Calculated properties

Within DFT-PBEsol, B2 ScAl is found to have a volume of the conventional unit cell of 37.49 Å³ and a number of formula units Z of 1.

Ta2NbPt3Al6 [Cmmm] was studied in DFT (r2SCAN), where its volume of the conventional unit cell (24 atoms) equals 371.5 Å³.

Within DFT (r2SCAN), Sr2ZnTeO6 [C2/m] is found to have a volume of the conventional unit cell of 251.4 Å³, a number of atoms in the cell of 20 and a volume per atom of 12.57 Å³.

Within PET-OMat-S (machine-learned potential), CsRbLa2Si8 [C2] is found to have a volume of the conventional unit cell of 583.5 Å³ and a number of formula units Z of 2.

Within r2SCAN+D3(BJ)+SOC, orthorhombic AgCOBr [Pmn21] is found to have a volume of the conventional unit cell (Z = 2) of 176.3 Å³.

Within r2SCAN+rVV10, Ba4AlBi8 [Pmm2] is found to have a volume of the conventional unit cell (Z = 1) of 461.2 Å³ and a volume per atom of 35.48 Å³.

cubic RbLi2As [Fm-3m] was studied in revPBE0, where its volume of the conventional unit cell equals 354.6 Å³ and its number of formula units Z equals 4.

CoS [R3m] was studied in DFT (r2SCAN), where its volume of the conventional unit cell (hexagonal axes, Z = 9) equals 237.1 Å³ and its volume per atom equals 13.17 Å³.

rhombohedral Bi2RuFeO6 [R3] was studied in PET-OMat-S (machine-learned potential), where its volume of the conventional unit cell (hexagonal axes) equals 396.8 Å³ and its number of atoms in the cell equals 30.

Within DFT-PBE, Ru2GeSi [P21] is found to have a volume of the conventional unit cell of 111.7 Å³, a number of atoms in the cell of 8 and a volume per atom of 13.96 Å³.

monoclinic SrCF [C2/m] was studied in hybrid DFT (HSE06), where its volume of the conventional unit cell equals 214.3 Å³ and its number of atoms in the cell equals 12.

Within DFT-PBEsol, hexagonal Pd2Si3 [P63/mmc] is found to have a volume of the conventional unit cell of 155.6 Å³, a number of formula units Z of 2 and a volume per atom of 15.56 Å³.

Within DFT (r2SCAN), hexagonal GaI3O9 [P63] is found to have a volume of the conventional unit cell (26 atoms) of 383.1 Å³.

Within DFT-PBEsol, tetragonal Ba2AuTlO4 [P4/mmm] is found to have a volume of the conventional unit cell (8 atoms) of 154.8 Å³ and a volume per atom of 19.36 Å³.

tetragonal MnNi3 [I4/mmm] was studied in DFT (r2SCAN), where its volume of the conventional unit cell (8 atoms) equals 89.84 Å³.

tetragonal Zn4SeTe3 [P-4m2] was studied in DFT-PBEsol, where its volume of the conventional unit cell equals 212.0 Å³, its number of formula units Z equals 1 and its volume per atom equals 26.50 Å³.

tetragonal Li2Fe2PAs [P4mm] was studied in DFT-PBEsol, where its volume of the conventional unit cell (6 atoms) equals 82.01 Å³.

monoclinic MnRh2Te2Se2 [C2/m] was studied in DFT (r2SCAN), where its volume of the conventional unit cell (14 atoms) equals 302.7 Å³.

Within r2SCAN+rVV10, MoV2S6 [R-3] is found to have a volume of the conventional unit cell (hexagonal axes) of 469.2 Å³ and a number of atoms in the cell of 27.

orthorhombic Y6AlS4 [Cmcm] was studied in DFT (r2SCAN), where its volume of the conventional unit cell equals 1021 Å³, its number of formula units Z equals 4 and its volume per atom equals 23.21 Å³.

alpha-gallium arsenate was studied in DFT-PBE, where its volume of the conventional unit cell equals 263.5 Å³ and its number of atoms in the cell equals 18.

Within hybrid DFT (HSE06), rhombohedral Ag8Ga7CrO16 [R-3m] is found to have a volume of the conventional unit cell (hexagonal axes) of 1156 Å³, a number of atoms in the cell of 96 and a volume per atom of 12.04 Å³.

orthorhombic Bi4O4TeSe [Cmmm] was studied in PBE+D3, where its volume of the conventional unit cell (Z = 2) equals 400.9 Å³.

trigonal ZrSnTe4 [P-3m1] was studied in r2SCAN+D3(BJ), where its volume of the conventional unit cell (6 atoms) equals 191.1 Å³ and its volume per atom equals 31.86 Å³.